formula  symmetry  theory  result
Ba2ScHfS6  Fm-3m  r2SCAN+rVV10  unit-cell volume 987.2 Å³; number of formula units Z 4
rock salt CsF  -  PET-MAD-S 1.6 (machine-learned potential)  unit cell volume 217.9 Å³; number of formula units Z 4
monoclinic LaBa$_3$LiSi$_2$N$_6$  Cc  r2SCANh  cell volume 910.5 Å³; number of formula units Z 4
triclinic PtCo$_5$MoNb  P1  PET-OMat-S (machine-learned potential)  volume of the unit cell (24 atoms) 300.0 Å³
monoclinic Sn$_3$Te$_2$I$_2$  C2/m  LDA  conventional cell volume 487.4 Å³; number of atoms in the cell 14
shandite-type Pb$_2$Rh$_3$Se$_2$  -  MACE-MPA-0 (machine-learned potential)  volume of the conventional unit cell (hexagonal axes, 21 atoms) 433.2 Å³
thoreaulite (Ta$_2$SnO$_6$)  -  PBEsol  volume of the unit cell 464.7 Å³; number of atoms in the cell 36
orthorhombic WO$_3$  Pbca  PET-MAD-S 1.6 (machine-learned potential)  cell volume V 439.8 Å³; number of atoms in the cell 32
hexagonal Sn$_2$FeY$_6$  P$\bar{6}$2m  r2SCAN  cell volume V 252.1 Å³; number of formula units Z 1
trigonal HfSTe  P3m1  rev-vdW-DF2  cell volume V 78.68 Å³; number of atoms in the cell 3; volume per atom 26.23 Å³
orthorhombic Al$_3$PdCa$_2$SrGe$_2$  Amm2  SG4  cell volume (Z = 2) 374.4 Å³
Au2Hg6S3O  Pmm2  PBE+D3(BJ)  volume of the conventional unit cell (12 atoms) 272.1 Å³; volume per atom 22.67 Å³
RbCl5  Cm  r2SCAN+rVV10  volume of the unit cell (12 atoms) 363.1 Å³
hexagonal AlY$_4$N$_3$  P6$_3$/mmc  r2SCAN  volume of the conventional unit cell 279.5 Å³; number of formula units Z 2
tetragonal InLi$_2$BS$_4$  I$\bar{4}$  PET-OMat-S (machine-learned potential)  volume of the unit cell (Z = 2) 305.6 Å³
monoclinic TaLiF$_6$  C2/m  PBEsol  unit cell volume (16 atoms) 240.2 Å³; volume per atom 15.01 Å³
ABW-type ZnCsPO$_4$  P2$_1$/c  r2SCAN  unit cell volume 931.8 Å³; number of formula units Z 8; volume per atom 16.64 Å³
tetragonal SnCoAu$_2$  P4/mmm  PBEsol  unit cell volume (Z = 1) 68.43 Å³; volume per atom 17.11 Å³
orthorhombic Ga$_3$Zr$_2$  Fdd2  r2SCAN  volume of the conventional unit cell 717.6 Å³; number of atoms in the cell 40
AgCs$_2$SbCl$_6$ double perovskite  Fm$\bar{3}$m  rev-vdW-DF2  cell volume 1214 Å³; number of formula units Z 4
C16H16N2Se4  P-1  rVV10  volume of the conventional unit cell 422.5 Å³; number of formula units Z 1
CsSnSb  P63mc  r2SCAN+rVV10  cell volume 244.3 Å³; number of formula units Z 2
chalcopyrite MgSiAs2  I-42d  PBEsol  unit cell volume 374.1 Å³; number of atoms in the cell 16; volume per atom 23.38 Å³
cubic Au  Fm$\bar{3}$m  PBE  cell volume (4 atoms) 71.72 Å³
tetragonal SrRb$_2$Sb$_2$O$_7$  I4/mmm  r2SCAN  unit cell volume (24 atoms) 357.4 Å³
cubic Ti$_2$SrBaO$_6$  Fm$\bar{3}$m  rigid-ion Morse (force field)  volume of the unit cell (40 atoms) 498.5 Å³
tetragonal SnIn$_3$Ag$_{12}$  P4/mmm  PET-OMat-S (machine-learned potential)  cell volume 305.8 Å³; number of atoms in the cell 16; volume per atom 19.11 Å³
YNb2Al4  I4/mmm  LDA+U  volume of the conventional unit cell (14 atoms) 250.5 Å³
rhombohedral GdCr$_3$B$_4$O$_{12}$  -  r2SCAN+U  conventional cell volume (hexagonal axes) 586.2 Å³; number of atoms in the cell 60
hexagonal IrLu  P6$_3$/mmc  PBEsol  unit cell volume 84.57 Å³; number of atoms in the cell 4
trigonal GaBaAs  P3m1  LDA  unit-cell volume 80.54 Å³; number of atoms in the cell 3; volume per atom 26.85 Å³
orthorhombic NiTiSi$_2$  Pmn2$_1$  PBE  volume of the unit cell 104.9 Å³; number of formula units Z 2